Ta2W2Ru (C2/m) by HSE03+SOC => cell volume 161.5 Å³, number of atoms in the cell 10
ordered Mg1.875Hg0.125C (F-43m) by r²SCANh => cell volume 1289 Å³, number of atoms in the cell 96
Ti6AlSn (P-3m1) by PET-OMAD-S (machine-learned potential) => cell volume 267.7 Å³, number of atoms in the cell 16
PtPd2 (Cmcm) by SevenNet-l3i5 (machine-learned potential) => cell volume 185.8 Å³, number of atoms in the cell 12
zinc-blende ZnSe (F-43m) by DFT (PBEsol) => cell volume 184.4 Å³, number of formula units Z 4
Li8WO6 (R-3) by DFT (PBE) => cell volume (hexagonal axes) 393.4 Å³, number of formula units Z 3
LiY4Si3 (I4/mcm) by r2SCAN meta-GGA => cell volume (Z = 4) 739.8 Å³
Rb2Na4Zn2O5 (C2/m) by r2SCAN meta-GGA => cell volume 439.7 Å³, number of formula units Z 2, volume per atom 16.91 Å³
V2GaC (R3m) by r2SCAN meta-GGA => cell volume (hexagonal axes, 12 atoms) 141.0 Å³
molybdenum diphosphide (MoP2) (Cmc2_1) by r2SCAN meta-GGA => cell volume (Z = 4) 177.1 Å³
Ge3Si3N8 (P-6) by r2SCAN meta-GGA => cell volume 158.4 Å³, number of formula units Z 1
Ag3PSe4 (Pmn2_1) by r2SCAN meta-GGA => cell volume (Z = 2) 390.1 Å³
YLuMg2P2O2 (P2/m) by DFT (PBEsol) => cell volume (Z = 2) 272.2 Å³
Mo4Co3Ir3 (P3m1) by DFT (PBEsol) => cell volume 135.9 Å³, number of formula units Z 1
ScZr2Fe (Immm) by r2SCAN meta-GGA => cell volume (Z = 2) 159.1 Å³
Hg3PbTe4 (Cm) by DFT (PBEsol) (remark: doubtful) => cell volume 548.8 Å³, number of atoms in the cell 16